Calculated properties

## orthorhombic BrF (P2$_{1}$2$_{1}$2$_{1}$, no. 19)
r²SCAN+rVV10 results
Br–F nearest-neighbor distance: 1.84 angstrom

## cubic Cs$_{2}$LiFe(CN)$_{6}$ (Fm$\bar{3}$m, no. 225)
r2SCAN meta-GGA results
C–N nearest-neighbor distance: 1.16 angstrom
Fe–C nearest-neighbor distance: 1.91 angstrom
Li–N nearest-neighbor distance: 2.19 angstrom
Cs–N nearest-neighbor distance: 3.75 angstrom

## orthorhombic Ca$_{2}$SnS$_{4}$ (Ama2, no. 40)
r²SCAN+rVV10 results
Sn–S nearest-neighbor distance: 2.38 angstrom
Ca–S nearest-neighbor distance: 2.73 angstrom

## Ag4ZnGa (Pmm2)
r2SCAN meta-GGA results
Ag–Zn nearest-neighbor distance: 2.59 angstrom
Ag–Ga nearest-neighbor distance: 2.60 angstrom
shortest Ag–Ag bond length: 2.84 angstrom

## trigonal AgScMo$_{2}$O$_{8}$ (P$\bar{3}$m1, no. 164)
r2SCAN meta-GGA results
Mo–O nearest-neighbor distance: 1.71 angstrom
Sc–O nearest-neighbor distance: 2.09 angstrom
Ag–O nearest-neighbor distance: 2.54 angstrom

## trigonal KHgCrF$_{6}$ (P$\bar{3}$1c, no. 163)
r²SCAN+U results
Cr–F nearest-neighbor distance: 1.92 angstrom
Hg–F nearest-neighbor distance: 2.32 angstrom
K–F nearest-neighbor distance: 2.65 angstrom

## tetragonal Sr$_{2}$AgIn$_{7}$ (P$\bar{4}$m2, no. 115)
r2SCAN meta-GGA results
shortest In–In bond length: 2.81 angstrom
Ag–In nearest-neighbor distance: 2.87 angstrom
Sr–In nearest-neighbor distance: 3.62 angstrom

## monoclinic Ba$_{3}$CuTa$_{2}$O$_{9}$ (C2/m, no. 12)
r²SCAN+U results
Ta–O nearest-neighbor distance: 1.90 angstrom
Cu–O nearest-neighbor distance: 2.02 angstrom
Ba–O nearest-neighbor distance: 2.76 angstrom

## orthorhombic Sr$_{8}$In$_{2}$Al (Immm, no. 71)
r2SCAN meta-GGA results
Sr–Al nearest-neighbor distance: 3.35 angstrom
Sr–In nearest-neighbor distance: 3.60 angstrom
shortest Sr–Sr bond length: 3.63 angstrom

## orthorhombic Sr$_{2}$RhIrN$_{2}$ (Pmmm, no. 47)
r2SCAN meta-GGA results
Ir–N nearest-neighbor distance: 1.87 angstrom
Rh–N nearest-neighbor distance: 1.89 angstrom
Sr–N nearest-neighbor distance: 2.70 angstrom

## CaLa2Ir (R-3m)
r2SCAN meta-GGA results
La–Ir nearest-neighbor distance: 2.86 angstrom
shortest Ca–Ca bond length: 4.18 angstrom

## hexagonal EuNi$_{5}$ (P6/mmm, no. 191)
r2SCAN meta-GGA results
shortest Ni–Ni bond length: 2.41 angstrom
Eu–Ni nearest-neighbor distance: 2.85 angstrom

## monoclinic YAt$_{2}$Br (C2/m, no. 12)
r²SCAN+rVV10 results
Y–Br nearest-neighbor distance: 2.81 angstrom
Y–At nearest-neighbor distance: 3.11 angstrom

## tetragonal Cr$_{5}$GeB$_{2}$ (I4/mcm, no. 140)
r2SCAN meta-GGA results
shortest B–B bond length: 1.91 angstrom
Cr–B nearest-neighbor distance: 2.18 angstrom
Cr–Ge nearest-neighbor distance: 2.47 angstrom

## monoclinic Ba$_{2}$Bi$_{2}$O$_{2}$Se$_{3}$ (C2/m, no. 12)
r²SCAN+rVV10 results
Bi–O nearest-neighbor distance: 2.08 angstrom
Ba–O nearest-neighbor distance: 2.60 angstrom
Bi–Se nearest-neighbor distance: 2.91 angstrom

## monoclinic La$_{4}$SiSI$_{2}$ (P2/m, no. 10)
r²SCAN+rVV10 results
La–S nearest-neighbor distance: 2.88 angstrom
La–Si nearest-neighbor distance: 2.93 angstrom
La–I nearest-neighbor distance: 3.41 angstrom